Calculated properties

TiCu2Al (P4/mmm) by r²SCAN+SOC => near-Fermi-level density of states (DOS, window half-width ≈ 0.2 eV) 0.486 states/eV per atom, maximum local spin moment 0.688 Bohr magnetons, maximum magnitude of the site-projected orbital moment 0.009 Bohr magnetons
UMoO₄ (Cmmm, No. 65) by r²SCAN+U => magnetization 0.57 T
glassy Ge$_{31}$As$_{12}$Se$_{57}$ (at.%) by a learned potential => dens. 4.260 g/cm³, number density of atoms 33.527 atoms/nm³, ⟨r⟩ 2.757
Ni2PtAl3 (P3m1) by HSE06 => near-Fermi-level density of states (DOS, window half-width ≈ 0.2 eV) 0.339 states/eV per atom